Within DFT (r2SCAN), SrWON2 (Pmc2_1, #26) is found to have a mean electron mass of 0.51 electron masses. Within r²SCAN+rVV10, BaSr2SnN (P4/mmm) is found to have a field gradient Vzz (Ba) of -14.5 ×10²¹ V/m², a field gradient's asymmetry (Ba) of 0.00, a quadrupole coupling size (Ba) of 82.7 MHz, a highest NQR line (Ba) of 41.4 MHz, a field gradient Vzz (Sr) of -15.8 ×10²¹ V/m² and a field gradient's asymmetry (Sr) of 0.14. Within DFT (r2SCAN), LiDyS2 (R-3m, #166) (remark: 4f levels left out) is found to have a calculated least direct gap of 3.34 eV. Within r²SCAN+rVV10, a palladium (001) coating on carbon (0001) (graphite structure) (remark: this method failed its lab check) is found to have a work of separation of 0.69 J/m², a work of adhesion (at most twice the metal's surface energy) of 0.69 J/m² and a contact angle of 132 degrees. Measurements on Pd on C (graphite) find a work of adhesion of 2.5 J/m² (1833 K, liquid metal, contact angle). Ti2Au6Al (P4_2/mnm, #136) was studied in DFT (r2SCAN), where its quadrupole coupling size (Al) equals 3.05 MHz and its highest NQR line (Al) equals 0.890 MHz. Within r²SCAN+D3, amorphous Ge34Se41.6Te24.4 (remark: a learned potential made the glass) is found to have a formation energy of -0.0932 eV/atom. Nb12RuAu3 (Pmmm) was studied in DFT (r2SCAN), where its absorption of a small sphere in water (400 to 700 nm) equals 10 μm²/μm³ and its absorption of a small sphere in water (700 to 1350 nm) equals 3.0 μm²/μm³. CaCoRuGe2 (I-4m2, #119) was studied in DFT (r2SCAN), where its elastic constant (C11) equals 189 GPa, its elastic constant (C12) equals 73.5 GPa, its elastic constant (C13) equals 73.9 GPa, its elastic constant (C33) equals 132 GPa, its elastic constant (C44) equals 58.1 GPa and its elastic constant (C66) equals 74.9 GPa. R-3c LaAlO3(10-11) on P42/mnm GeO2(101) was studied in r²SCAN+rVV10, where its shortest distance across equals 1.89 Å. Cd3PI2Cl (Pm, #6) (carriers: both) was studied in hybrid DFT (HSE06), where its complexity factor of the holes in HSE06 equals 1.9, its assured complexity factor of the holes in HSE06 equals 1.9, its least vertical distance from the holes' band to the next, near its edge, in HSE06 equals 0.11 eV and its mean mass of the heavier carrier in HSE06 equals 0.693 mₑ. Within DFT (r2SCAN), Ti2VCo3 (P4/mmm, #123) is found to have a states at the Fermi level per eV per atom of its element (Ti 3d) of 0.51, a states at the Fermi level per eV per atom of its element (V 3d) of 0.63 and a states at the Fermi level per eV per atom of its element (Co 3d) of 0.16. Within r²SCAN+U, Mn2GeWO6 (P2_1/c, #14) is found to have a net moment of 0.80 μB per atom. Sc2Pd9Sn (P4/mmm, #123) was studied in DFT (r2SCAN), where its field gradient Vzz (Sc) equals 0.24 ×10²¹ V/m², its field gradient's asymmetry (Sc) equals 0.00, its quadrupole coupling size (Sc) equals 1.26 MHz and its highest NQR line (Sc) equals 0.269 MHz. Hf5NiSb3 (11-20) (P6_3/mcm, #193) (spin polarization neglected) was studied in DFT (r2SCAN), where its work function equals 4.10 eV. Within r²SCAN+rVV10 shifted to the HSE06 gap, C5H6ClN3O2 (P-1, #2) is found to have a refractive index at 589 nm (nearly perpendicular to the bc plane) of 1.53, a refractive index at 589 nm (at 46° from b) of 1.96 and a refractive index at 589 nm (at 23° from c) of 2.15. Rb2U(PO4)2 (P-3, #147) was studied in r²SCAN+U, where its mean Bader basin volume (Rb) equals 27.0 Å³, its mean Bader basin volume (U) equals 17.5 Å³, its mean Bader basin volume (P) equals 2.8 Å³ and its mean Bader basin volume (O) equals 17.8 Å³. Within r²SCAN+U, FeOF (P42/m) (at 600 K) is found to have a median free path (heat carriers) of 5.8 nm, a median speed (heat carriers) of 3.4 km/s and a median lifetime (heat carriers) of 1.6 ps. Within DFT-PBEsol, La2Co2NiPt (Pmma, #51) (superlattice with a 1 + 1 repeat) is found to have a density of 9.308 g/cm³, a mean distance to the nearest neighbour of 2.537 Å, a lattice constant a of 4.027 Å, a lattice constant b of 8.095 Å, a lattice constant c of 7.108 Å and a mean distance from Ni to its 3 nearest neighbours of 2.394 Å. Within DFT (r2SCAN), BiTe4I (P3m1, #156) is found to have an energy of formation of -0.16 eV per atom. Within DFT (r2SCAN), iridium-193 Mössbauer spectra of Ir3Cu (C2/m, #12) is found to have a mean isomer shift against Ir metal of 0.21 mm/s. Within r²SCAN with HSE06 band edges, a Nb-for-Hf substitution in Hf3O3N2 (Cmcm, #63) (Wyckoff position 8f (0, 0.14, 0.56)) (remark: further charges may be stable) is found to have a unpaired electrons (charge +1) of 0.00, a unpaired electrons (charge 0) of 1, a unpaired electrons (charge -1) of 2 and a unpaired electrons (charge -3) of 0.00. La3Y2LuO9 (P3m1, #156) (-2.25% biaxial strain parallel to (10-10)) was studied in SG4, where its mean electron mass equals 1.88 electron masses. Within r²SCANh, La2InN3 (C2/c, #15) is found to have an electronic permittivity of 7.28, a lowest optical vibration at Γ of 48 cm⁻¹ and a highest vibration at Γ, with the longitudinal shift of 740 cm⁻¹. Within DFT (r2SCAN), Ag2CdSiO4 (I-4) is found to have an electronic permittivity of 4.49, an ionic permittivity of 26.2, a refractive index of 2.12, a birefringence of 0.039, a reflectance below the gap of 0.129 and an electronic polarisability of 13.6 Å³ per formula unit.